Simulation summary

Formula & Space group & Method & Remark & Result \\
\hline
Bi2C3O9 & I2_13 & DFT-r2SCAN & - & unit cell volume (Z = 4) 836.1 Å³; volume per atom 14.93 Å³ \\
CeIr5Si2 & Immm & DFT-r2SCAN & - & unit cell volume (Z = 2) 254.4 Å³; volume per atom 15.90 Å³ \\
Ba2Ca2Hg2AsPBi2 & Cm & DFT-r2SCAN & - & unit cell volume 625.1 Å³; number of formula units Z 2 \\
GeLa3NaS7 & P6_3 & DFT-r2SCAN & - & unit cell volume 559.2 Å³; number of formula units Z 2 \\
WOF4 & C2/c & r2SCAN+rVV10 & - & unit cell volume (Z = 16) 1361 Å³; volume per atom 14.17 Å³ \\
Cs8I6Pd & I4/mmm & r2SCAN+rVV10 & - & unit cell volume (Z = 4) 2933 Å³ \\
GeCl4 & I-42m & rVV10 & - & unit cell volume (10 atoms) 280.4 Å³ \\
CNNbTa & R3m & SevenNet-l3i5 (machine-learned potential) & - & unit cell volume (hexagonal axes) 134.6 Å³; number of formula units Z 3 \\
AsHg2I2 & P-1 & PET-MAD-S 1.6+D3(BJ) (machine-learned potential) & - & unit cell volume 332.5 Å³; number of formula units Z 2 \\
ScMg3 & Pm-3m & DFT (LDA) & - & unit cell volume (Z = 1) 86.11 Å³ \\
NbTaV4 & F-43m & DFT-PBEsol & - & unit cell volume 351.9 Å³; number of formula units Z 4 \\
Co3Ru & C2/m & DFT-PBE & - & unit cell volume (8 atoms) 92.85 Å³ \\
Br6GaIn2La & R3 & r2SCAN+rVV10 & - & unit cell volume (hexagonal axes) 1070 Å³; number of formula units Z 3; volume per atom 35.66 Å³ \\
AgAu5In2 & I4/mmm & DFT-HSE06 & doubtful: it relaxed to a cell whose proportions differ from the given one's by over 8% & unit cell volume 295.1 Å³; number of atoms in the cell 16 \\
F7InLu2 & Cmmm & SevenNet-0 (machine-learned potential) & - & unit cell volume 332.8 Å³; number of formula units Z 2; volume per atom 16.64 Å³ \\
FeNi2Ag & P4/mmm & DFT-PBEsol & - & unit cell volume (Z = 1) 48.67 Å³; volume per atom 12.17 Å³ \\